Computed values

| Formula | Symmetry | Case | Theory | Remark | Result | measured |
|---|---|---|---|---|---|---|
| CaS(100)/BaSnO3(100) stack | - | - | r2SCAN+rVV10 | - | interfacial work of separation 2.01 J/m2; shortest nearest-neighbour distance across the interface 2.46 angstrom; interfacial dipole shift 0.142 eV | - |
| YMg4Cu2 | Cmmm | - | DFT-r2SCAN | - | imaginary part of the interband dielectric function at 0.5 eV 87; imaginary part of the interband dielectric function at 0.75 eV 35; imaginary part of the interband dielectric function at 1 eV 19; imaginary part of the interband dielectric function at 1.25 eV 19; imaginary part of the interband dielectric function at 1.5 eV 15; imaginary part of the interband dielectric function at 2 eV 13 | - |
| Ag2Te2S | C2/m | - | r2SCAN+rVV10 | - | elastic shear modulus 7.6 GPa; Young's modulus (Y) 21.9 GPa; Poisson's ratio 0.43; calculated density 6.25 g/cm^3; incompressibility K 51.6 GPa; universal elastic anisotropy (A_U) 2.4 | - |
| NbI3BrCl | P-1 | - | r2SCAN+rVV10 | - | Br NQCC (absolute value) 101 MHz; highest Br NQR frequency 50.7 MHz; chlorine electric field gradient (V_zz) 6.47 ×10²¹ V/m²; chlorine electric field gradient (EFG) asymmetry parameter 0.04; Cl NQCC (absolute value) 12.8 MHz; highest Cl NQR frequency 6.40 MHz | - |
| Sn3SeTe2 | P-3m1 | on the lattice of Ge3SeTe2 | DFT-PBEsol | - | bulk elastic modulus 97 GPa | - |
| SnCd3S2Se2 | R3m | - | DFT-PBEsol | - | average DOS within approximately ±0.2 eV of the Fermi level 0.122 states/eV per atom | - |
| Ba5Sr2Au4 | C2/m | - | DFT-r2SCAN | - | saturation magnetisation μ_0M_s 0.009 T; spin polarization of the density of states at the Fermi level 6 % | - |
| zinc metasilicate (ZnSiO3) | I-4m2 | - | DFT-r2SCAN | - | bulk elastic modulus 81 GPa | ZnSiO3 (high-pressure P21/c clinopyroxene): bulk modulus 68 GPa (high-pressure phase, K0 referred to zero pressure) |
| C8H9F8N4NiSb | P4/nmm | - | r2SCAN+rVV10 | without LO-TO splitting | highest Γ-point phonon frequency 3243 cm⁻¹ | - |
| Ruddlesden-Popper Rb3Cd2Cl7 | - | - | DFT-r2SCAN | doubtful | hole conductivity effective mass (directional harmonic mean) 2.010 m_0 | - |
| HgCd4Se5 | R3m | - | HSE06+D3 | - | volume 27.8 Å^3/atom | - |
| K3MoO3(PO4) | C2/m | - | DFT-r2SCAN | - | highest polar LO phonon frequency 1184 cm⁻¹ | - |
| Ag2BiF6 | C2/m | - | DFT-r2SCAN | - | N_V (300 K) 3.7e+20 per cm³; ΔE to next VB (same spin) 0.34 eV; energy separation between the spin-up and spin-down valence-band maxima 0.30 eV | - |
| Rb2Pu3OsO12 | P-1 | - | r2SCAN+U | - | energy above the convex hull 78 meV per atom; calculated density 7.63 g/cm^3 | - |
| CdSiN2 | I-42d | at 600 K | DFT-r2SCAN | - | 100 × F_cubic/F_harmonic at classical thermal displacements 18; 100 × τ_4ph⁻¹/τ_total⁻¹ for heat-carrying modes 10; tunnelling contribution as a percentage of thermal conductivity 3 | - |
| CaAg2InS4 | I-42m | - | DFT-r2SCAN | - | calculated E_gap 0.00 eV | - |